DFT results

Within DFT (r2SCAN), orthorhombic europium ruthenium oxide EuRuO4 in #60 is found to have an energy above the convex hull of 0.0 meV/atom, an E_coh per atom of 5.32 eV per atom and a D_calc of 6.49 g/cm^3.
Within r²SCAN+SOC, monoclinic Cu2B2Se3S in #5 is found to have an equilibrium electron-hole pair density of the undoped crystal at 900 K of 2.2e+15 cm⁻³.
Within mBEEF, rhombohedral intermetallic BaCaPtAl in #160 is found to have a DOS near EF (about ±0.2 eV) of 0.955 states/eV per atom and a Fermi velocity averaged over the Fermi surface of 3.363 10⁵ m/s.
Within DFT (r2SCAN), KNaAl2H8 in R-3m is found to have an ab-plane hole mass of 1.4 mₑ and a hole effective mass along [001] of 3.1 mₑ.
Cs2LiCrF6 in P-3m1 was studied in AM05, where its magnetic moment equals 0.3 μB/atom.
hexagonal barium nickelate (10-10) grown on wurtzite-derived Mg2PN3(100) was studied in r²SCAN+rVV10, where its work per unit area to separate the interface into two free surfaces equals 1.05 J m⁻², its minimum distance across the interface d_min equals 2.06 Å and its dipole potential step across the interface equals -1.26 eV.
Within r²SCAN+rVV10, orthorhombic barium silver zirconium sulfide BaAg2ZrS4 in #23 (at 300 K) is found to have a 50% quantile of the κL-weighted phonon frequency distribution for a 100 nm grain size of 34 1/cm and a 90% quantile of the κL-weighted phonon frequency distribution for a 100 nm grain size of 227 1/cm.
A (11-20) slab of rhombohedral intermetallic Ag2GaAl4 in #166 (6.0 Å film) was studied in DFT (LDA) (remark: doubtful: it includes the strain energy of another functional's geometry), where its surface energy σ equals 1.0 J m⁻².
Electrons in chopinite Mg3(PO4)2 in P21/c was studied in r²SCAN+SOC, where its S (600 K, doping 1e+18 cm⁻³) equals -487 μV/K, its S (600 K, doping 1e+19 cm⁻³) equals -292 μV/K and its S (600 K, doping 1e+20 cm⁻³) equals -120 μV/K.
orthorhombic tungsten indium oxide WInO4 in #65 was studied in TPSS, where its average volume per atom equals 12 Å^3/atom.
Within r²SCAN+rVV10, orthorhombic TiCuCsSeS2 in #36 is found to have an E_coh per atom of 4.37 eV per atom.
Within r²SCAN+SOC, conduction electrons in tetragonal zirconium palladium aluminum antimonide Zr2Pd2AlSb in #122 (remark: The undoped crystal's own electrons and holes change the coefficient by 10 μV/K or more up to 10¹⁸ per cm³ at 600 K and up to 10¹⁹ at 900 K, and the second set's often at heavier doping and lower temperature too. Those values hang on the gap, and on giving electrons and holes the same relaxation time. HSE06 gives these bands a gap of 0.79 eV) is found to have a peak relaxation-time-normalized power factor at 300 K of 13 ×10¹⁰ W/(m K² s), a peak relaxation-time-normalized power factor at 600 K of 33 ×10¹⁰ W/(m K² s) and a peak relaxation-time-normalized power factor at 900 K of 54 ×10¹⁰ W/(m K² s).
Within HISS, tetragonal intermetallic Ca10CuAg in #139 (+2.4% biaxial strain in the (110) plane, other dimensions held) is found to have a DOS near EF (about ±0.4 eV) of 0.793 states/eV per atom, a strain energy of 6.585 meV/atom and an average in-plane stress (tensile positive) of 1.065 GPa.
BaPt2Ge2 in I4/mmm was studied in DFT (r2SCAN), where its E_form equals -0.8 eV per atom.
Ba2AuTe2F2 in P-4m2 was studied in r²SCAN+rVV10 (remark: without LO-TO splitting), where its highest phonon wavenumber at q = 0 (without LO–TO splitting) equals 236 1/cm.
Within hybrid DFT (HSE06), monoclinic nickel palladium telluride NiPd2Te4 in #12 is found to have a calculated band gap of 0.0 eV.